tetragonal MnPd$_4$PtAs (space group P4/mmm) by r²SCAN -> cell volume V 109.2 Å³, number of atoms in the cell 7
hexagonal EuAuBi (space group P6$_3$/mmc) by GGA-PBEsol -> cell volume V (Z = 2) 159.8 Å³, volume per atom 26.63 Å³
trigonal KSc$_4$B$_6$O$_2$ (space group P$\bar{3}$m1) by r²SCAN -> cell volume V 145.3 Å³, number of formula units Z 1, volume per atom 11.18 Å³
hexagonal Zr$_5$Al$_3$N (space group P6$_3$/mcm) by LDA -> cell volume V (Z = 2) 314.5 Å³
Nd3PaN4 (space group Pm-3m) by r2SCAN+rVV10 -> cell volume V 130.2 Å³, number of atoms in the cell 8
B11 TiAg (space group P4/nmm) by MACE-MPA-0 (machine-learned potential) -> cell volume V 70.38 Å³, number of formula units Z 2
orthorhombic SbSAt (space group Pnma) by r2SCAN+rVV10 -> cell volume V 376.1 Å³, number of formula units Z 4
cubic MoCd$_{12}$ (space group Im$\bar{3}$) by r²SCAN -> cell volume V 561.3 Å³, number of formula units Z 2
purple plague (AuAl$_2$) by GGA-PBE -> cell volume V (Z = 4) 226.1 Å³
GaP by GGA-PBEsol -> cell volume V 165.0 Å³, number of formula units Z 4
CsKPtP2 (space group Pmma) by r²SCAN -> cell volume V (Z = 2) 312.8 Å³
RbNaLiBr3 (space group C2/m) by r2SCAN+rVV10 -> cell volume V (Z = 4) 712.3 Å³
orthorhombic LiAg$_3$ (space group Fmmm) by GGA-PBE -> cell volume V (Z = 4) 274.6 Å³, volume per atom 17.16 Å³
monoclinic ScP$_3$O$_9$ (space group Cc) by r²SCAN -> cell volume V 693.2 Å³, number of atoms in the cell 52, volume per atom 13.33 Å³
tetragonal Ta$_4$C (space group I4$_1$/amd) by r²SCAN -> cell volume V 312.3 Å³, number of atoms in the cell 20
rhombohedral C (space group R$\bar{3}$m) by rev-vdW-DF2 -> cell volume V (hexagonal axes) 107.1 Å³, number of atoms in the cell 12